DFT results

Sb2SSe2 [C2/m]
functional: r2SCAN+D3(BJ)
highest zone-centre vibration of the computed cell: 224.9 cm⁻¹

Bi2S2Te [C2/m, #12]
functional: rVV10
highest zone-centre vibration of the computed cell: 225.4 cm⁻¹

SrCa3As2 [Immm, #71]
functional: PET-OMat-S (machine-learned potential)
highest zone-centre vibration of the computed cell: 218.0 cm⁻¹
energy of mixing from Sr2As and Ca2As in the I4/mmm structure: 53.59 meV/atom

Sn4TeSe3 [Pm-3m, #221]
functional: DFT (PBEsol)
remark: doubtful: differences from other cells or methods may come from unequal k-meshes, smearings or other settings
highest zone-centre vibration of the computed cell: 115.8 cm⁻¹

BaPbZn2Sb2F2 [P4mm, #99], (1,1) superlattice
functional: PET-MAD-S 1.6 (machine-learned potential)
highest zone-centre vibration of the computed cell: 268.3 cm⁻¹

Sn2Bi2TeS4 [Cm, #8]
functional: DFT (PBEsol)
highest zone-centre vibration of the computed cell: 229.2 cm⁻¹
energy of mixing from Sn2Bi2Te5 and Sn2Bi2S5 in the Cm structure: 2.370 meV/atom

HfPdPtAu [F222, #22]
functional: PET-OMAD-S (machine-learned potential)
highest zone-centre vibration of the computed cell: 177.2 cm⁻¹
energy of mixing from HfPd2Au and HfPt2Au in the I4/mmm structure: -7.780 meV/atom

ScF3 [Pm-3m, #221]
functional: DFT (PBEsol)
highest zone-centre vibration of the computed cell: 635.2 cm⁻¹